First-principles data

When CsLiPbS2 [C2/m] is calculated with r2SCAN+rVV10 shifted to the HSE06 gap, the long-wavelength refractive index is 2.21, the electronic dielectric constant is 4.87, the real refractive index (589 nm) is 2.36, the birefringence in the long-wavelength limit is 0.042, the Δn(589 nm) is 0.077 and the lowest photon energy with direct absorption coefficient α_dir ≥ 1 μm⁻¹ is 2.69 eV. We ran r2SCAN+rVV10 on Rb3CeU2S6 [C2/m] and found that its energy above the convex hull is 0.0 meV per atom, its atomization energy per atom is 4.99 eV atom⁻¹, its density is 5.10 g cm⁻³ and its ΔHf (incl. SOC) is -1.866 eV atom⁻¹. We ran Boltzmann equation in the hybrid HSE06 on beta-VO(SO4) [Pnma] and found that its relative weight of the Wigner coherence term in κ_lat at 300 K (BTE with the HSE06 hybrid functional) is 12.68 % and its HSE06-BTE average phonon linewidth normalized by frequency at 300 K is 2.75 %. We ran r2SCAN meta-GGA on HfTi2Rh5 [Pbam] and found that its Ti NQCC (absolute value) is 6.63 MHz and its highest Ti NQR frequency is 1.30 MHz. When Sr4BiAsO [I4mm] is calculated with r2SCAN+rVV10, the conduction-band density-of-states effective mass is 0.34 m₀, the effective DOS Nc (T = 300 K) is 4.9e+18 per cm³, the CB1–CB2 separation is 0.28 eV, the hole mass is 0.47 m₀, the mh* (DOS) is 1.7 m₀ and the effective density of states in the valence band at 300 K is 5.7e+19 per cm³. We ran HSE06 hybrid DFT on a nearest-neighbor B_Ga–O_N pair in wurtzite gallium nitride (remark: shallow levels aren't counted) and found that its most favorable charge state for all EF from VBM to CBM is 1 e. When Ba3In3Ga [C2/m] is calculated with r2SCAN meta-GGA, the single-crystal elastic constant C46 is 2.3 GPa. When CaCu2S2 [I41/amd] is calculated with r2SCAN meta-GGA, the electric field gradient Vzz at Ca is -0.113 ×10²¹ V/m², the ηQ(Ca) is 0.00, the Ca NQCC (absolute value) is 0.112 MHz, the highest Ca NQR frequency is 0.024 MHz, the electric field gradient Vzz at Cu is -10.3 ×10²¹ V/m² and the ηQ(Cu) is 0.08. We ran r2SCAN meta-GGA on the YSb/GaN(000-1) interface and found that its specific interfacial energy is 0.68 J m⁻². We ran r2SCAN meta-GGA on KBaRu2O8 [C2/m] and found that its magnetization M is 0.25 Bohr magnetons per atom. When ScSnF7 [P21] is calculated with r2SCAN meta-GGA (remark: signs depend on the cell's orientation), the ionic part of the EO coefficient r12 is -0.56 pm/V, the ionic part of the EO coefficient r22 is -0.53 pm/V, the ionic part of the EO coefficient r32 is -0.42 pm/V, the ionic part of the EO coefficient r61 is 0.14 pm/V, the ionic part of the EO coefficient r52 is 0.11 pm/V and the ionic part of the EO coefficient r43 is 0.11 pm/V. When CuInAl3GaO8 [R3m] is calculated with HSE06 hybrid DFT, the V/N is 10.1 Å³ per atom. When Mg3MoN4 [Pmn21] is calculated with r2SCAN meta-GGA, the B/G is 2.16, the longitudinal sound velocity vL is 7.54 km/s, the shear wave velocity is 4.03 km/s, the mean acoustic wave velocity is 4.51 km/s, the TD is 574 K and the amorphous limit of the lattice thermal conductivity is 1.6 W/(m·K). When Rb2ZrBr8 [C2/m] is calculated with r2SCAN+rVV10, the mh* along b is 0.78 m₀, the hole mass along an axis tilted 13° from [10−1] is 5.6 m₀ and the hole mass along an axis tilted 9° from [101] is 14 m₀. When Zr4NbAl3 [C2/m] is calculated with r2SCAN meta-GGA, the zirconium 4d occupation number per atom is 3.1, the EF-referenced center of mass of the occupied Zr 4d partial DOS is -1.48 eV, the niobium 4d occupation number per atom is 4.3, the EF-referenced center of mass of the occupied Nb 4d partial DOS is -1.39 eV, the aluminum 3p occupation number per atom is 2.3 and the EF-referenced center of mass of the occupied Al 3p partial DOS is -2.02 eV. We ran r2SCAN meta-GGA on Sc3Pd12Zn [P4/mmm] and found that its plasma energy is 3.94 eV, its root mean square (RMS) electron velocity on the Fermi surface is 3.58 ×10⁵ m/s, its λ × ρ0 is 13.3 ×10⁻¹⁶ Ω m², its lowest Drude plasma frequency is 2.85 eV, its largest principal plasma frequency is 4.38 eV and its product of resistivity and electron mean free path along the most favourable axis is 11.1 ×10⁻¹⁶ Ω m². We ran r2SCAN meta-GGA on NbPdCu4 [F-43m] and found that its interband ε2 at 3 eV is 23 and its interband ε2 at 5 eV is 7.3. When amorphous Ta52Al48 oxide is calculated with r2SCAN+rVV10 (remark: a learned potential made the glass), the density is 6.09 g cm⁻³. When Ba2MgAu4Sb3 [P-4m2] is calculated with r2SCAN+rVV10, the D(EF) with spin-orbit interaction is 0.34 per eV per atom. We ran r2SCAN+rVV10 shifted to the HSE06 gap on Ca2PBr [R-3m] and found that its calculated optical absorption onset relative to Eg is 0.35 eV, its lowest photon energy with direct absorption coefficient α_dir ≥ 10 μm⁻¹ is 2.94 eV, its absorption coefficient at 589 nm from direct transitions is 0.00 per μm and its η_max of an ideal 0.5 μm thick solar cell (direct transitions only) is 8.1 %. We ran r2SCAN meta-GGA on La2PdZn7 [P-4m2] and found that its spectral extent of optical hyperbolicity is 0.00 eV and its mean interband ε″ (800–2500 nm) is 44. When a Si_i center in Mg2Si (magnesium silicide) [Fm-3m] is calculated with r2SCAN with HSE06 band edges (remark: further charges may be stable), the ε(+2/+1) − Ev is 0.41 eV, the Ec − ε(+2/+1) is 0.16 eV, the ε(+1/0) − Ev is 0.56 eV and the donor ionization energy (+1/0) is 0.00 eV. When Cm3Si6N11 [P4bm] is calculated with r2SCAN meta-GGA, the V/N is 12.2 Å³ per atom. We ran r2SCAN meta-GGA on Tl2MgF4 [I4/mmm] and found that its density is 7.40 g cm⁻³, its energy above the convex hull of competing phases is -6 meV per atom and its atomization energy per atom is 4.08 eV atom⁻¹.